DFT results

formula, space group, functional, remark, result
Pd₁₂Au₆Sb, "R3̄, No. 148", r2SCAN meta-GGA, -, energy above hull (E_hull) 2 meV atom⁻¹; cohesion energy 3.98 eV per atom; electronic DOS g(E_F) 0.58 per eV per atom; bare electronic specific heat coefficient γ 26.2 mJ/(mol K²); crystal density 14.15 g cm⁻³; formation energy with SOC -0.177 eV per atom
K2CrCl6, Fm-3m, r2SCAN+U+rVV10, -, energy above hull (E_hull) 55 meV atom⁻¹; electronic DOS g(E_F) 0.12 per eV per atom; bare electronic specific heat coefficient γ 2.61 mJ/(mol K²); crystal density 2.59 g cm⁻³
TiMn₂Pt, "P4/mmm, No. 123", r2SCAN meta-GGA, -, energy above hull (E_hull) 0.0 meV atom⁻¹; cohesion energy 4.77 eV per atom; electronic DOS g(E_F) 0.48 per eV per atom; bare electronic specific heat coefficient γ 4.56 mJ/(mol K²); crystal density 9.91 g cm⁻³; formation energy with SOC -0.557 eV per atom
Ag₂MgSbSe₄, "I4̄, No. 82", r2SCAN+rVV10, -, energy above hull (E_hull) 123 meV atom⁻¹; cohesion energy 3.11 eV per atom; electronic DOS g(E_F) 0.47 per eV per atom; bare electronic specific heat coefficient γ 8.88 mJ/(mol K²); crystal density 5.08 g cm⁻³; formation energy with SOC -0.385 eV per atom
BaSr₃In₂, "Pmc2₁, No. 26", r2SCAN meta-GGA, -, energy above hull (E_hull) 10 meV atom⁻¹; cohesion energy 2.46 eV per atom; electronic DOS g(E_F) 0.57 per eV per atom; bare electronic specific heat coefficient γ 8.04 mJ/(mol K²); crystal density 4.24 g cm⁻³
Ca₂Cu₄Ga₃Ge, "P4̄m2, No. 115", r2SCAN meta-GGA, -, energy above hull (E_hull) 52 meV atom⁻¹; cohesion energy 3.55 eV per atom; electronic DOS g(E_F) 0.36 per eV per atom; bare electronic specific heat coefficient γ 8.4 mJ/(mol K²); crystal density 5.87 g cm⁻³
SrPd₄Si, "Pmma, No. 51", r2SCAN meta-GGA, -, energy above hull (E_hull) 112 meV atom⁻¹; cohesion energy 4.42 eV per atom; electronic DOS g(E_F) 0.33 per eV per atom; bare electronic specific heat coefficient γ 4.68 mJ/(mol K²); crystal density 8.32 g cm⁻³
europium-intercalated graphite (EuC₆), -, r2SCAN meta-GGA, -, energy above hull (E_hull) 0.0 meV atom⁻¹; cohesion energy 6.95 eV per atom; electronic DOS g(E_F) 0.24 per eV per atom; bare electronic specific heat coefficient γ 3.92 mJ/(mol K²); crystal density 4.83 g cm⁻³
Sr₃Pt₄Ga₇, "C2/m, No. 12", r2SCAN meta-GGA, -, energy above hull (E_hull) 84 meV atom⁻¹; cohesion energy 4.19 eV per atom; electronic DOS g(E_F) 0.34 per eV per atom; bare electronic specific heat coefficient γ 11.2 mJ/(mol K²); crystal density 9.17 g cm⁻³; formation energy with SOC -0.747 eV per atom
V₆Rh₅Ir, "C2/m, No. 12", r2SCAN meta-GGA, -, energy above hull (E_hull) 26 meV atom⁻¹; cohesion energy 5.65 eV per atom; electronic DOS g(E_F) 0.51 per eV per atom; bare electronic specific heat coefficient γ 14.5 mJ/(mol K²); crystal density 10.32 g cm⁻³; formation energy with SOC -0.450 eV per atom
TbRe₂, "P6₃/mmc, No. 194", r2SCAN meta-GGA, 4f levels left out, energy above hull (E_hull) 0.0 meV atom⁻¹; electronic DOS g(E_F) 0.73 per eV per atom; bare electronic specific heat coefficient γ 5.19 mJ/(mol K²); crystal density 15.81 g cm⁻³; formation energy with SOC -0.243 eV per atom
MnAgAu₂, "Fm3̄m, No. 225", r2SCAN meta-GGA, -, energy above hull (E_hull) 58 meV atom⁻¹; cohesion energy 3.41 eV per atom; electronic DOS g(E_F) 0.30 per eV per atom; bare electronic specific heat coefficient γ 2.80 mJ/(mol K²); crystal density 13.54 g cm⁻³; formation energy with SOC -0.175 eV per atom
CaNiSb, "I4₁md, No. 109", r2SCAN meta-GGA, -, energy above hull (E_hull) 46 meV atom⁻¹; cohesion energy 3.80 eV per atom; electronic DOS g(E_F) 0.47 per eV per atom; bare electronic specific heat coefficient γ 3.30 mJ/(mol K²); crystal density 5.39 g cm⁻³; formation energy with SOC -0.701 eV per atom
Sr2Pd6SiP, R-3m, r2SCAN meta-GGA, -, energy above hull (E_hull) 31 meV atom⁻¹; cohesion energy 4.41 eV per atom; electronic DOS g(E_F) 0.43 per eV per atom; bare electronic specific heat coefficient γ 10.0 mJ/(mol K²); crystal density 7.34 g cm⁻³
ZrAg4Zn5, P4/mmm, r2SCAN meta-GGA, -, energy above hull (E_hull) 60 meV atom⁻¹; cohesion energy 2.55 eV per atom; electronic DOS g(E_F) 0.34 per eV per atom; bare electronic specific heat coefficient γ 8.1 mJ/(mol K²); crystal density 8.78 g cm⁻³
Y₃GaN₂, "P6₃/mmc, No. 194", r2SCAN meta-GGA, -, energy above hull (E_hull) 117 meV atom⁻¹; cohesion energy 5.57 eV per atom; electronic DOS g(E_F) 0.33 per eV per atom; bare electronic specific heat coefficient γ 4.62 mJ/(mol K²); crystal density 5.59 g cm⁻³
Ni₄Ge₃Si, "Pm, No. 6", r2SCAN meta-GGA, -, energy above hull (E_hull) 21 meV atom⁻¹; cohesion energy 4.67 eV per atom; electronic DOS g(E_F) 0.27 per eV per atom; bare electronic specific heat coefficient γ 5.12 mJ/(mol K²); crystal density 7.71 g cm⁻³
Sr2Cu4As3P, P-4m2, r2SCAN meta-GGA, -, energy above hull (E_hull) 18 meV atom⁻¹; cohesion energy 3.72 eV per atom; electronic DOS g(E_F) 0.35 per eV per atom; bare electronic specific heat coefficient γ 8.1 mJ/(mol K²); crystal density 6.26 g cm⁻³
Ba2LaThO6, P21/c, r2SCAN meta-GGA, -, energy above hull (E_hull) 86 meV atom⁻¹; cohesion energy 6.35 eV per atom; electronic DOS g(E_F) 0.44 per eV per atom; bare electronic specific heat coefficient γ 10.3 mJ/(mol K²); crystal density 6.67 g cm⁻³; formation energy with SOC -3.265 eV per atom
KAgAmTe3, Cmcm, r2SCAN+rVV10, -, energy above hull (E_hull) 54 meV atom⁻¹; cohesion energy 3.31 eV per atom; electronic DOS g(E_F) 0.51 per eV per atom; bare electronic specific heat coefficient γ 7.20 mJ/(mol K²); crystal density 6.57 g cm⁻³; formation energy with SOC -0.969 eV per atom
YRh₂Sb, "P2₁/m, No. 11", r2SCAN meta-GGA, -, energy above hull (E_hull) 74 meV atom⁻¹; cohesion energy 5.19 eV per atom; electronic DOS g(E_F) 0.45 per eV per atom; bare electronic specific heat coefficient γ 4.28 mJ/(mol K²); crystal density 9.13 g cm⁻³; formation energy with SOC -0.795 eV per atom
Ta₂WTe₆, "C2/m, No. 12", r2SCAN+rVV10, -, energy above hull (E_hull) 31 meV atom⁻¹; cohesion energy 4.75 eV per atom; electronic DOS g(E_F) 0.24 per eV per atom; bare electronic specific heat coefficient γ 5.22 mJ/(mol K²); crystal density 9.13 g cm⁻³; formation energy with SOC -0.283 eV per atom
Y₄ScAg₅, "P4/mmm, No. 123", r2SCAN meta-GGA, -, energy above hull (E_hull) 6 meV atom⁻¹; cohesion energy 3.79 eV per atom; electronic DOS g(E_F) 0.59 per eV per atom; bare electronic specific heat coefficient γ 13.8 mJ/(mol K²); crystal density 6.78 g cm⁻³
ScTiCu4Sn2, P4/mmm, r2SCAN meta-GGA, -, energy above hull (E_hull) 117 meV atom⁻¹; cohesion energy 4.05 eV per atom; electronic DOS g(E_F) 0.37 per eV per atom; bare electronic specific heat coefficient γ 6.96 mJ/(mol K²); crystal density 7.76 g cm⁻³; formation energy with SOC -0.201 eV per atom